DFT results

With r²SCAN+U, we obtain for RuCoBi2O8 in Cmmm (at 600 K) a phonon frequency at 50% of cumulative κ_lat (grain size 100 nm) of 85 cm-1 and a phonon frequency at 90% of cumulative κ_lat (grain size 100 nm) of 192 cm-1.
Calculations on GaSO4F in P-1 (at 300 K) with DFT-r2SCAN yield a phonon frequency at 50% of cumulative κ_lat (grain size 100 nm) of 88 cm-1 and a phonon frequency at 90% of cumulative κ_lat (grain size 100 nm) of 249 cm-1.